First-principles data

crystal	symmetry	system	experiment	method	remark	result
TaCoCu4	F-43m	-	-	DFT (PBEsol)	-	density 11.35 g/cm^3; ⟨d_NN⟩ 2.466 Å; lattice parameter a 6.613 Å; ⟨d_NN⟩ (Ta site, 16-fold coordination) 2.773 Å
Pu3Br3Cl4	I-43d	-	-	r²SCAN+U	-	shortest Pu–Cl distance 2.90 Å; shortest Pu–Br distance 3.19 Å
defect chalcopyrite CdAl2Te4	I-4	-	-	hybrid DFT (HSE06)	-	electronic dielectric constant 6.97; optical refractive index 2.64; birefringence magnitude 0.002; reflectance R (hν < E_g) 0.203; electronic polarisability 35.9 Å³ per formula unit
Rb2Ti6O13	C2/m	-	-	DFT (r2SCAN)	-	elastic shear modulus 61 GPa; Young modulus 158 GPa
Al3NAs2	I-4m2	+4.5% isotropic strain within the (001) plane	-	DFT (r2SCAN)	-	ε_⊥ (normal to the (001) plane) -5.250 %
TbWB4	Pbam	-	-	r²SCAN shifted to the HSE06 gap	-	n_∞ 5.40; electronic dielectric constant 29.1; refractive index at a wavelength of 589 nm 3.79; optical birefringence (λ → ∞) 0.492; birefringence Δn at 589 nm 0.504; lowest photon energy with direct absorption coefficient α_dir ≥ 1 μm⁻¹ 0.55 eV
Li2Ga	Cmcm	-	-	hybrid DFT (HSE06)	-	lowest ω_opt(Γ) (< 0 if imaginary) 79.17 cm^-1
BiGaTe	Cm	-	-	r²SCAN+rVV10	-	average Bi Bader charge 0.04 e; average Ga Bader charge 0.50 e; average Te Bader charge -0.53 e
CuNiO2	I4122	-	CuNiO2 (phase not stated): band gap = 2.4 eV (sol-gel film on p-Si)	hybrid DFT (HSE06)	-	calculated electronic band gap 0.00 eV
rhombohedral Mo3Te4(01-12)/cubic V(110) junction	-	-	-	r²SCAN+rVV10	-	work of separation W_sep 2.15 J/m2; shortest interatomic distance across the interface 2.52 Å; contact potential difference 0.324 eV
Ag2NiGeS4	P1	-	-	r²SCAN and PBEsol+U	-	ν of the strongest IR band 369 cm^-1; intensity of the strongest IR band 361 km/mol; total infrared intensity 1732 km/mol; largest ω_LO among the polar modes 386 cm^-1
ZnSnTeO6	P321	at 600 K	-	DFT (r2SCAN)	-	a-axis κ_ph within one 100 nm crystallite 2.2 W m-1 K-1; lattice thermal conductivity along the b axis within a single 100 nm grain 2.2 W m-1 K-1; c-axis lattice thermal conductivity of a single 100 nm grain 2.3 W m-1 K-1
lutetium orthoniobate	P21/c	-	-	DFT (r2SCAN)	-	lowest ω_opt(Γ) (< 0 if imaginary) -137.1 cm^-1; one-third of the trace of the high-frequency dielectric tensor 5.089; n_avg (long-wavelength limit, mean over directions) 2.256
Ca2UF8	I4/mmm	-	-	r²SCAN+U shifted to the HSE06 gap	-	lowest photon energy with direct absorption coefficient α_dir ≥ 1 μm⁻¹ 6.50 eV; calculated E_onset − E_g 3.04 eV; lowest photon energy with direct absorption coefficient α_dir ≥ 10 μm⁻¹ 7.00 eV; linear absorption coefficient (direct transitions, 589 nm) 0.00 per μm; ideal solar conversion efficiency of a 0.5 micron thick PV cell without phonon-assisted absorption 0.1 %
RbAgPuCl5	C2/c	-	-	r²SCAN+rVV10	-	shortest Ag–Cl distance 2.57 Å; shortest Pu–Cl distance 2.70 Å; shortest Rb–Cl distance 3.21 Å
AgPN2	I-42d	-	-	DFT (r2SCAN)	-	averaged Ag self-IFC 71 N/m; averaged P self-IFC 666 N/m; averaged N self-IFC 394 N/m
Bi7Nb3O18	P1	Cr_Nb, 1a position with (x, y, z) = (0.83, 0.64, 0.79)	-	hybrid DFT (HSE06)	-	charge-state transition level (0/+) referenced to the VBM 0.48 eV; donor ionization energy (0/+) 2.77 eV; acceptor ionization energy (−/0) 0.99 eV; charge-state transition level (−/0) under the CBM 2.27 eV; charge-state transition level (2−/−) referenced to the VBM 1.30 eV; charge-state transition level (2−/−) under the CBM 1.95 eV
Mn2Ru5RhGa4	Cm	-	-	SevenNet-l3i5 (machine-learned potential)	not the ground state	ΔE_f -0.28 eV per atom
Fe2Ni8B	Immm	-	-	DFT (r2SCAN)	-	saturation magnetisation μ_0M_s 1.00 T; spin polarization at E_F -49 %
NiTi2O2(PO4)2	P21/c	-	-	hybrid DFT (HSE06)	-	electronic dielectric constant 3.66; optical refractive index 1.91; birefringence magnitude 0.158; reflectance R (hν < E_g) 0.098; electronic polarisability 19.3 Å³ per formula unit
bismuth zinc oxyborate	Pba2	geometry optimized with r2SCAN	-	evGW0	-	calculated E_g (direct) 4.73 eV
TmBi2O4I	P4/mmm	300 K	-	DFT (r2SCAN)	-	lattice heat conductivity 5.2 W m-1 K-1; lattice thermal conductivity without isotope scattering 5.2 W m-1 K-1; κ_lat (grain size 100 nm) 4.0 W m-1 K-1; lattice contribution to the thermal diffusivity 2.7 mm²/s; constant-volume volumetric heat capacity ρc_v 1.96 MJ/(m³ K); anharmonic linewidth/frequency (heat-capacity-weighted, %) 3.2
AuBrF6	P21	-	-	r²SCAN and r²SCAN+rVV10	signs depend on the cell's orientation	electro-optic coefficient r52 -0.14 pm/V; electro-optic coefficient r41 0.00 pm/V
Ir2CoGa	Fm-3m	-	-	DFT (r2SCAN)	-	average volume per atom 13.3 Å3/atom